Eliashberg theory (on r2SCAN's linear response, with PBEsol's spin-orbit correction) predicts that SrAuGa (No. 44) has a product of λ and the phonons' mean square energy of 64.5 meV² and a logarithmic mean energy of the phonons that couple in r2SCAN, with any correction for spin-orbit coupling of 9.5 meV.